r²SCAN+rVV10 run on NaH2SI [Pmma, #51] finished: convex hull distance ΔE_hull = 26 meV/atom, cohesive energy = 2.74 eV/atom, density ρ = 2.61 g/cc, formation energy per atom including spin-orbit coupling = -0.663 eV/atom
HSE06 run on ZnIrF6 [R-3, #148] finished: calculated lowest direct bandgap = 2.11 eV
r²SCAN+U run on MnSO4 [Pmn2_1, #31], 600 K finished: lattice thermal conductivity (κl) along [100] = 1.7 W/mK, LTC along the b-axis = 1.5 W/mK, lattice thermal conductivity along [001] = 1.7 W/mK
HSE12s run on Sc4Hf2TlIn [P4/mmm, #123], +0.75% isotropic strain within the (001) plane finished: density of states within about 0.4 eV of the Fermi energy = 0.815 states/eV per atom, ΔE vs. the undeformed cell = 0.339 meV/atom, average in-plane normal stress (+ tensile, − compressive) = 0.432 GPa
r²SCAN run on SrCu4BiP2 [P4/mmm, #123] finished: ρλ along the worst axis = 25.8 ×10⁻¹⁶ Ω m²
r²SCAN run on YMg6Zn2 [P4/mmm] finished: formation energy = -0.12 eV/atom
r²SCAN run on Mn3P(001) [Cmcm, #63], 8.6-Å-thick slab (remark: not the ground state) finished: work function = 3.82 eV
PBEsol run on vacancy-ordered double perovskite Cs2PtCl6 finished: lowest optical-branch frequency at the BZ center (negative for an imaginary mode) = 49.29 cm⁻¹, lattice thermal conductivity at 300 K, averaged over x, y and z = 0.485 W/mK, κl,avg (300 K, no isotope scattering) = 0.482 W/mK
r²SCAN run on Rb3TcN3 [P21/c] finished: Tc-site Vzz = -7.15 ×10²¹ V/m², EFG asymmetry parameter η at the Tc site = 0.70, magnitude of CQ(Tc) = 22.3 MHz, highest Tc NQR frequency = 3.57 MHz
r²SCAN run on BaCuGa2 [R-3m, #166] finished: bulk modulus = 52 GPa
r²SCAN+rVV10 run on YbAuBi [P63mc] finished: Drude plasma frequency = 1.76 eV, rms Fermi velocity ⟨v_F²⟩^(1/2) = 3.38 ×10⁵ m/s, product of resistivity and mean free path = 57.4 ×10⁻¹⁶ Ω m², ħω_p,min = 1.39 eV, maximum Drude plasma frequency = 1.92 eV, figure of merit ρλ along the optimal transport axis = 50.5 ×10⁻¹⁶ Ω m²
r²SCAN run on IrCuGa2(110) [Cmme, #67] finished: work function = 4.79 eV